DFT results

Formula; Symmetry; Functional; Result
Nb₂O₈TiW; Cmmm; PBEsol; conventional cell volume (24 atoms) 269.0 Å³
cubic BaF2; Fm-3m; PBEsol; "unit-cell volume (Z = 4) 234.2 Å³; volume per atom 19.52 Å³"
Ga₃O₆Sc; R3̄m; r2SCAN; conventional cell volume (hexagonal axes, 30 atoms) 318.6 Å³
Ag₂AlCu₁₀Rh₂Ta; Fmm2; PET-OMAD-S (machine-learned potential); cell volume (64 atoms) 824.2 Å³
HfMoN₂; P3̄m1; PET-OMat-S (machine-learned potential); unit cell volume (4 atoms) 44.16 Å³
Ag₂PbSe₃; Cc; r2SCAN; cell volume V (24 atoms) 691.4 Å³
CoNb₄P; P4/mcc; PBE; unit cell volume (12 atoms) 188.3 Å³
La3Ga; Cmcm; r2SCAN; cell volume (16 atoms) 535.8 Å³
AgAuGeTe₄Zn; I4̄; PBEsol; "cell volume 472.1 Å³; number of formula units Z 2"
CdSnBr6; R-3; HSE06; unit cell volume (hexagonal axes, 24 atoms) 734.1 Å³
Ag₃AuIn₃Ni₂Pd₆; Cm; MACE-MPA-0 (machine-learned potential); unit cell volume (Z = 2) 511.4 Å³
Al₂B₆Mg; P6/mmm; r2SCAN; "cell volume (9 atoms) 78.21 Å³; volume per atom 8.690 Å³"
Sn3SiGe4; P3m1; r2SCAN; "unit cell volume 215.2 Å³; number of atoms in the cell 8; volume per atom 26.90 Å³"
Cs₂S₃; Cmc2₁; PET-MAD-S 1.6 (machine-learned potential); "volume of the conventional unit cell 696.0 Å³; number of formula units Z 4; volume per atom 34.80 Å³"
PdPt₂Sc₂Zr; C2/c; SevenNet-0 (machine-learned potential); cell volume V (24 atoms) 465.0 Å³
Sc2MnCuAl4; Amm2; PBEsol; "unit-cell volume (16 atoms) 260.0 Å³; volume per atom 16.25 Å³"
Al₃N₂P₂Y; Cm; MACE-MPA-0 (machine-learned potential); unit-cell volume (Z = 2) 269.2 Å³
cubic perovskite MgO₃Ti; -; r2SCAN; "conventional cell volume (5 atoms) 55.17 Å³; volume per atom 11.03 Å³"
C₂N₄O₄S₃; C2/c; rVV10; "cell volume V 771.9 Å³; number of atoms in the cell 52; volume per atom 14.84 Å³"
C₂WZr; P6̄m2; PBEsol; unit cell volume (Z = 1) 46.10 Å³
CoIr₂Zr; P4/mmm; LDA; unit cell volume (Z = 1) 56.30 Å³
Pb₆S₃SnTe₄; Cm; PBEsol; "cell volume V 851.1 Å³; number of atoms in the cell 28"
Na3VB6O13; P212121; HSEsol; cell volume V (92 atoms) 967.8 Å³
B2 CuPd; Pm3̄m; PET-OMat-S (machine-learned potential); "unit-cell volume (Z = 1) 27.24 Å³; volume per atom 13.62 Å³"
C₆H₄BrNO; P2₁; r2SCAN+D4; "volume of the conventional unit cell 312.9 Å³; number of atoms in the cell 26"
CaCu₄P₂; P4₂/mnm; PBEsol; unit cell volume (Z = 2) 193.0 Å³
Ba₅Ga₅Sn; P6̄m2; PBEsol; conventional cell volume (11 atoms) 332.1 Å³
Br₃In; C2/m; PBE; "unit cell volume 606.1 Å³; number of formula units Z 4; volume per atom 37.88 Å³"
SrPbHfZrO6; R3m; PBEsol; volume of the unit cell (hexagonal axes, 30 atoms) 425.5 Å³
CrNbSe₅; P2₁/m; rev-vdW-DF2; "cell volume V 298.9 Å³; number of atoms in the cell 14"
BaMgBi3; Pbcm; r2SCAN+rVV10; "cell volume V 666.4 Å³; number of formula units Z 4; volume per atom 33.32 Å³"
NO₃Sr₂Ta; Cmcm; HSE06; "conventional cell volume 412.7 Å³; number of formula units Z 4; volume per atom 14.74 Å³"